| formula | symmetry | method | result |
|---|---|---|---|
| orthorhombic TiRu6Si5 | Cmmm, no. 65 | DFT-r2SCAN | unit cell volume 303.1 Å³; number of atoms in the cell 24; volume per atom 12.63 Å³ |
| tetragonal La2Ir3GaSi4 | P-4m2, no. 115 | DFT-r2SCAN | unit cell volume (10 atoms) 179.8 Å³; volume per atom 17.98 Å³ |
| orthorhombic Li3Ni2In3O8 | F222, no. 22 | r²SCAN+U | unit cell volume 663.0 Å³; number of atoms in the cell 64; volume per atom 10.36 Å³ |
| tetragonal LiEuN | P42/mmc, no. 131 | DFT-r2SCAN | unit cell volume (6 atoms) 98.64 Å³; volume per atom 16.44 Å³ |
| tetragonal Mg2CdZnSe4 | I-42m, no. 121 | PBEsol+D3(BJ)+U | unit cell volume 395.3 Å³; number of atoms in the cell 16 |
| Hg2SSe | P3m1 | DFT-PBEsol | unit cell volume 109.1 Å³; number of formula units Z 1; volume per atom 27.28 Å³ |
| monoclinic Pb4TeBr6 | Cm, no. 8 | r²SCAN+rVV10 | unit cell volume 685.7 Å³; number of atoms in the cell 22 |
| orthorhombic Ge5C | Fmmm, no. 69 | DFT-r2SCAN | unit cell volume 976.3 Å³; number of formula units Z 8; volume per atom 20.34 Å³ |
| triclinic C8H8OS2 | P-1, no. 2 | HSE06+D3 | unit cell volume (Z = 2) 401.8 Å³ |
| hexagonal ScHBrI | P63mc, no. 186 | HSE06+D3 | unit cell volume 175.4 Å³; number of formula units Z 2 |
| monoclinic SrPb2Te2Se | C2, no. 5 | DFT-r2SCAN | unit cell volume 816.1 Å³; number of atoms in the cell 24 |
| trigonal TlAgTeCl6 | P312, no. 149 | r²SCAN+rVV10 | unit cell volume (9 atoms) 272.6 Å³ |
| tetragonal La2PdAgSb4 | P-4m2, no. 115 | r²SCAN+rVV10 | unit cell volume 206.6 Å³; number of atoms in the cell 8 |
| orthorhombic In6Sb2Se3S | Amm2, no. 38 | PET-OMAD-S (machine-learned potential) | unit cell volume 601.2 Å³; number of formula units Z 2; volume per atom 25.05 Å³ |
| Na3LuCl6 | R-3 | DFT-r2SCAN | unit cell volume (hexagonal axes) 775.4 Å³; number of atoms in the cell 30 |
| CaAu6Si2 | R-3m | DFT-r2SCAN | unit cell volume (hexagonal axes, 27 atoms) 532.4 Å³ |